Calculated properties

Calculations on Zr$_{3}$PbH in Pm$\bar{3}$m with r²SCAN yield a net magnetic moment of 0.77 μB/formula unit.